Simulation summary

At the TM level, FePt [P4/nmm] shows a net spin moment of 1.57 μB/atom. In the lab, FePt (L1_0, P4/mmm) shows a saturation moment per atom of 1.7 μB (approximate value, magnetometry).
According to hybrid DFT (HSE06), tetragonal Mn-Fe-Al compound MnFe2Al3 [P4/mmm] has a net spin moment of 0.48 μB/atom.
According to r²SCAN+D3, tetragonal Hf18Te17 (hafnium telluride) [P4mm] has a net spin moment of 0.00 μB/atom.
At the HSE12s level, monoclinic Rh-Co-Ni compound Rh2Co3Ni [C2/m] (ε_[001] = +1%, uniaxial) shows a net spin moment of 1.66 μB/atom.
According to DFT (r2SCAN), tetragonal V-Pt-Zn compound VPt14Zn [P4/mmm] has a net spin moment of 0.00 μB/atom.
According to OFR2, hexagonal Co-Pd-Pt compound Co4PdPt3 [P-6m2] has a net spin moment of 1.11 μB/atom.
According to DFT (r2SCAN), tetragonal Co-Pt-Al compound Co3PtAl4 [P4/mmm] has a net spin moment of 0.02 μB/atom.
At the HSE06+D3 level, monoclinic C15H8O2NF3 [Cc] shows a net spin moment of 0.00 μB/atom.
At the r²SCAN+U level, trigonal FeCrIrO6 (iron chromium iridium oxide) [P-31c] shows a net spin moment of 0.56 μB/atom.
At the r²SCAN+rVV10 level, orthorhombic BiPtAlSe4 (bismuth platinum aluminum selenide) [Cmc21] shows a net spin moment of 0.00 μB/atom.
At the DFT (r2SCAN) level, triclinic Y17CoZr6O36 (yttrium cobalt zirconium oxide) [P1] (remark: the magnetic order is undecided) shows a net spin moment of 0.00 μB/atom.
According to r²SCAN+rVV10, Nb3WSe8 [Cm] has a net spin moment of 0.08 μB/atom.
At the r²SCAN+U level, rhombohedral FeGaF6 (iron gallium fluoride) [R-3] shows a net spin moment of 0.00 μB/atom.
According to r²SCAN+rVV10, orthorhombic RbLiCe2S4 (rubidium lithium cerium sulfide) [Cmcm] has a net spin moment of 0.00 μB/atom.
According to DFT (r2SCAN), orthorhombic K3AuO2 (potassium gold oxide) [Ibam] has a net spin moment of 0.00 μB/atom.
At the WC level, the (110) surface of tetrataenite (FeNi) (8.7 Å thick film) shows a net spin moment of 1.71 μB/atom.
According to DFT (r2SCAN), hexagonal Mn-Fe compound Mn4Fe3 [P6/mmm] has a net spin moment of 1.03 μB/atom.
At the DFT (r2SCAN) level, monoclinic La-Ir-In compound La8Ir2In [C2/m] shows a net spin moment of 0.00 μB/atom.
According to r²SCAN+rVV10, orthorhombic Zr4GaN2 (zirconium gallium nitride) [Cmcm] has a net spin moment of 0.00 μB/atom.
At the r²SCAN+U level, Sr2Co2O5 [C2] shows a net spin moment of 0.00 μB/atom.
According to DFT (r2SCAN), ScW2Fe9 [R-3m] has a net spin moment of 1.68 μB/atom.
According to DFT (r2SCAN), Pd7H5 [Immm] has a net spin moment of 0.00 μB/atom.
At the r²SCAN+rVV10 level, trigonal Br7ClPu3 [P3m1] shows a net spin moment of 1.45 μB/atom.
According to DFT (r2SCAN), cubic Co3GaN (cobalt gallium nitride) [Pm-3m] has a net spin moment of 0.65 μB/atom.